| compound | symmetry | case | functional | result | measured |
|---|---|---|---|---|---|
| germanium carbide | R-3m, No. 166 | - | r2SCAN meta-GGA | calculated density 5.71 g/cm3; crystal binding energy relative to isolated atoms 5.24 eV/atom | - |
| KNi3P | I4mm, No. 107 | - | r2SCAN+rVV10 | calculated density 5.56 g/cm3; crystal binding energy relative to isolated atoms 3.83 eV/atom; density of states at the Fermi level 0.564 per eV per atom | - |
| Rb3LuI6 | P21/c, No. 14 | - | r2SCAN+rVV10 | calculated density 4.38 g/cm3; energy relative to the most stable decomposition products 20 meV/atom; crystal binding energy relative to isolated atoms 3.23 eV/atom | - |
| Be2BrF3 | P21, No. 4 | - | r2SCAN meta-GGA | calculated density 2.95 g/cm3; energy relative to the most stable decomposition products 13 meV/atom; crystal binding energy relative to isolated atoms 4.83 eV/atom | - |
| cobalt oxide hydroxide | Pmn21, No. 31 | NSP calculation | r2SCAN meta-GGA | calculated density 5.60 g/cm3; crystal binding energy relative to isolated atoms 4.42 eV/atom | CoO(OH) (R-3m): density 4.72 g/cm³ |
| CaPd2Ga | Fm-3m, No. 225 | - | r2SCAN meta-GGA | calculated density 7.71 g/cm3; crystal binding energy relative to isolated atoms 3.89 eV/atom; density of states at the Fermi level 0.489 per eV per atom | - |
| KHfSe2 | P63/mmc, No. 194 | - | r2SCAN meta-GGA | calculated density 6.24 g/cm3; crystal binding energy relative to isolated atoms 4.54 eV/atom; density of states at the Fermi level 0.39 per eV per atom | - |
| beryllium phosphide | P-4m2, No. 115 | - | r2SCAN meta-GGA | calculated density 2.26 g/cm3; energy relative to the most stable decomposition products 7 meV/atom; crystal binding energy relative to isolated atoms 3.96 eV/atom | Be3P2 (cubic, anti-Mn2O3 type, Ia-3): density 2.25 g/cm³ (298 K) |
| Al3VO6 | P-1, No. 2 | - | r2SCAN+U | calculated density 4.23 g/cm3 | - |
| NiPd3Zn | I4mm, No. 107 | - | r2SCAN meta-GGA | calculated density 10.72 g/cm3; energy relative to the most stable decomposition products 46 meV/atom; crystal binding energy relative to isolated atoms 3.93 eV/atom; density of states at the Fermi level 0.54 per eV per atom | - |
| cesium tetrafluoroarsenate(III) | P21, No. 4 | - | r2SCAN meta-GGA | calculated density 3.76 g/cm3; energy relative to the most stable decomposition products -17 meV/atom; crystal binding energy relative to isolated atoms 3.76 eV/atom | - |
| delafossite AgScO2 | - | - | r2SCAN meta-GGA | calculated density 5.57 g/cm3; energy relative to the most stable decomposition products -32 meV/atom; crystal binding energy relative to isolated atoms 5.64 eV/atom | - |
| UPt2B | P6222, No. 180 | - | DFT (PBE) | calculated density 15.75 g/cm3; energy relative to the most stable decomposition products 152 meV/atom; crystal binding energy relative to isolated atoms 6.42 eV/atom; density of states at the Fermi level 1.58 per eV per atom | - |
| LiTbS2 | R-3m, No. 166 | - | r2SCAN+rVV10 | calculated density 4.71 g/cm3; energy relative to the most stable decomposition products -40 meV/atom | - |
| BiCoAsO6 | P1, No. 1 | - | r2SCAN+U | calculated density 6.58 g/cm3; energy relative to the most stable decomposition products 128 meV/atom | - |
| BaRuB | P4/nmm, No. 129 | NSP calculation | r2SCAN meta-GGA | calculated density 5.16 g/cm3; density of states at the Fermi level 0.744 per eV per atom | - |
| Sc4Sn3O12 | P-1, No. 2 | - | r2SCAN meta-GGA | calculated density 5.48 g/cm3; energy relative to the most stable decomposition products 29 meV/atom; crystal binding energy relative to isolated atoms 6.04 eV/atom | - |
| manganese oxyhydroxide | Pmn21, No. 31 | - | r2SCAN+U+rVV10 | calculated density 4.35 g/cm3; energy relative to the most stable decomposition products -26 meV/atom | MnO(OH) (monoclinic, P21/c): density 4.3 g/cm³ (298 K) |
| KLi2Eu2H6 | I4/mmm | - | r2SCAN meta-GGA | calculated density 3.98 g/cm3; energy relative to the most stable decomposition products 88 meV/atom; crystal binding energy relative to isolated atoms 2.50 eV/atom; density of states at the Fermi level 0.31 per eV per atom | - |
| LiBiTc2O6 | R-3 | - | r2SCAN meta-GGA | calculated density 7.28 g/cm3; energy relative to the most stable decomposition products 71 meV/atom; crystal binding energy relative to isolated atoms 4.95 eV/atom | - |
| zeta-Nb4C3 | - | - | r2SCAN+rVV10 | calculated density 7.78 g/cm3; energy relative to the most stable decomposition products 25 meV/atom; crystal binding energy relative to isolated atoms 7.85 eV/atom; density of states at the Fermi level 0.25 per eV per atom | - |
| Li2ZnAl2O5 | P21, No. 4 | - | DFT (PBEsol) | calculated density 3.40 g/cm3 | - |
| Pt2Ga | Pnma, No. 62 | - | DFT (PBE) | calculated density 16.64 g/cm3; energy relative to the most stable decomposition products -7 meV/atom; crystal binding energy relative to isolated atoms 5.10 eV/atom; density of states at the Fermi level 0.40 per eV per atom | - |
| Ca3La8Ni8 | R-3m | - | r2SCAN meta-GGA | calculated density 4.77 g/cm3; energy relative to the most stable decomposition products 73 meV/atom; crystal binding energy relative to isolated atoms 4.09 eV/atom; density of states at the Fermi level 1.08 per eV per atom | - |